Simulation summary

orthorhombic ordered BaSe0.8S0.2 [#71], H_i, under the most favorable growth conditions for the defect
functional: r²SCAN+rVV10 with HSE06 band edges
E_form at the VBM (q = +1): -0.08 eV
E_form at the VBM (q = -1): 3.49 eV

monoclinic Zn2MgTe3 [#9], Te_Zn, 4a site (0.0, 0.25, 0.5), most favorable growth conditions for the defect
functional: r²SCAN+rVV10 with HSE06 band edges
E_form at the VBM (q = +2): 1.05 eV
E_form at the VBM (q = +1): 1.25 eV
E_form at the VBM (q = 0): 1.91 eV
E_form at the VBM (q = -1): 3.38 eV
E_form at the VBM (q = -2): 5.17 eV

monoclinic GaIn2BiS6 [#11], Mg_In, lattice site 2e (0.24, 0.25, 0.78), growth environment where the defect forms most readily
functional: r²SCAN+rVV10 with HSE06 band edges
remark: further charges may be stable
E_form at the VBM (q = 0): 1.18 eV
E_form at the VBM (q = -1): 1.56 eV

monoclinic PdSe2 [#14], F_Se, under the most favorable growth conditions for the defect
functional: r²SCAN+rVV10 with HSE06 band edges
remark: further charges may be stable
E_form at the VBM (q = +1): 1.89 eV
E_form at the VBM (q = -1): 1.79 eV
E_form at the VBM (q = -2): 3.23 eV
E_form at the VBM (q = -3): 4.52 eV

Dy2O3 [Ia-3], interstitial Mo, in the growth that favours it most
functional: r²SCAN with HSE06 band edges
remark: further charges may be stable
E_form at the VBM (q = +5): -7.28 eV
E_form at the VBM (q = +4): -6.18 eV
E_form at the VBM (q = +3): -4.84 eV
E_form at the VBM (q = +2): -1.96 eV
E_form at the VBM (q = +1): 1.16 eV
E_form at the VBM (q = 0): 5.31 eV

monoclinic Zn2Sr2As3 [#12], Se_As, 4i, frac. coords. 0.35 0 0.71, growth conditions minimizing the defect's E_form
functional: r²SCAN with HSE06 band edges
E_form at the VBM (q = +1): 1.01 eV
E_form at the VBM (q = 0): 1.66 eV

magnesite (MgCO3) [#167], N_O, under the most favorable growth conditions for the defect
functional: r²SCAN with HSE06 band edges
remark: further charges may be stable
E_form at the VBM (q = 0): 2.88 eV
E_form at the VBM (q = -1): 6.46 eV

Ba2MgBi2 [Cmc21], Bi vacancy, site 4a at 0 0.44 0.79, in the growth that favours it most
functional: r²SCAN+rVV10 with HSE06 band edges
E_form at the VBM (q = +2): 0.33 eV
E_form at the VBM (q = +1): 0.74 eV
E_form at the VBM (q = 0): 1.65 eV
E_form at the VBM (q = -1): 2.93 eV

orthorhombic Ge4Se9 [#29], F_Se, 4a site (0.15, 0.34, 0.48), most favorable growth conditions for the defect
functional: r²SCAN+rVV10 with HSE06 band edges
E_form at the VBM (q = +1): 0.40 eV
E_form at the VBM (q = 0): 1.37 eV
E_form at the VBM (q = -1): 2.41 eV

monoclinic InSbSe [#6], V_Sb, 1a site (0.2, 0, 0.39), most favorable growth conditions for the defect
functional: r²SCAN+rVV10 with HSE06 band edges
E_form at the VBM (q = +1): 1.52 eV
E_form at the VBM (q = 0): 1.48 eV
E_form at the VBM (q = -1): 2.11 eV

cubic ordered ZnTe0.25Se0.75 [#215], V_Zn, under the most favorable growth conditions for the defect
functional: r²SCAN+rVV10 with HSE06 band edges
remark: further charges may be stable
E_form at the VBM (q = +4): 3.09 eV
E_form at the VBM (q = +3): 2.46 eV
E_form at the VBM (q = 0): 2.37 eV
E_form at the VBM (q = -1): 2.49 eV
E_form at the VBM (q = -2): 3.42 eV

tetragonal Al3AgAs2Se2 [#115], vanadium at the aluminum position, 2f site at (0.5, 0.5, 0.26), at the chemical potential limit giving the lowest defect formation energy
functional: r²SCAN with HSE06 band edges
remark: further charges may be stable
E_form at the VBM (q = +2): 1.26 eV
E_form at the VBM (q = +1): 0.80 eV
E_form at the VBM (q = 0): 1.05 eV
E_form at the VBM (q = -1): 2.45 eV
E_form at the VBM (q = -2): 5.34 eV